rock-salt ZrN [Fm-3m], +1.6% biaxial strain in the (110) plane | r²SCAN | ρ(300 K): 16 μΩ-cm [experiment: unstrained ZrN (Fm-3m): resistivity = 20 μΩ cm (ceramic)]
arsenopyrite-type OsAsS | TASK | calculated TASK band gap indirectness (E_dir − E_g): 0.33 eV
Pt₃AgB [C2/m, No. 12] | r²SCAN | V_zz(Ag): 7.72 ×10²¹ V/m² | asymmetry parameter of the electric field gradient at Ag: 0.03 | V_zz(B): -0.41 ×10²¹ V/m² | asymmetry parameter of the electric field gradient at B: 0.43 | size of the B NMR quadrupolar coupling C_Q: 0.406 MHz | frequency of the uppermost B NQR line: 0.209 MHz
Zn₂GaPN₄ [I4̄, No. 82] | r²SCAN | bulk modulus K: 200 GPa
Ca3MgTe4 [Cmmm], (010) surface, ending in CaMgTe2 over Ca2Te2, from the bulk band edges | r2SCAN+rVV10 | VBM depth below vacuum: 5.0 eV
CaNi₃Al₂ [P6/mmm, No. 191], at 4 GPa | LDA (remark: doubtful) | density of states within about 0.2 eV of the Fermi energy: 0.376 states/eV per atom
monoclinic HfO2 [P21/c], F on O's site next to interstitial H | HSE | (+2/0) CTL above the VBM: 3.77 eV | (+2/0) CTL below the CBM: 1.92 eV | (0/-2) CTL above the VBM: 5.52 eV | (0/-2) CTL below the CBM: 0.16 eV
NbMo₆S₈ [R3̄, No. 148], j: 0.1, double counting: fixed, bands: pbesol, kelvin: 600 | PBEsol+DMFT at 600 K with J = 0.1 eV and a fixed double counting | smaller of the magnetic-ion shares of the valence and conduction band edge states in DMFT, taken as 0 when no gap exists or a wide band sets it: 0.00 %
LaCrReO₆ [P3̄1c, No. 163] | r2SCAN+U shifted to the HSE06 gap | static refractive index n(0): 2.32 | high-frequency dielectric constant ε_∞: 5.40 | refractive index at 589 nm: 2.36 | zero-frequency electronic birefringence Δn(0): 0.128 | birefringence value (Δn) at λ = 589 nm: 0.526 | optical absorption edge at 1 μm⁻¹ (direct transitions only): 1.60 eV
P4/mmm SrNb₄O₆(001)/P4₂/mnm magnesium tantalate (100) stack | r2SCAN+rVV10 (remark: this method failed a lab check: work of separation) | interface separation energy: 1.25 J/m^2
Im3̄m tungsten(110)/R3̄c lanthanum aluminate (101̄4) Schottky contact | r2SCAN+rVV10 with HSE06 band edges (remark: this method failed a lab check: a barrier's change between two metals on one substrate) | n-type barrier height: 1.29 eV | p-type barrier height: 3.95 eV
NbSiO₄ [I4₁/amd, No. 141] | r²SCAN | bulk modulus K: 218 GPa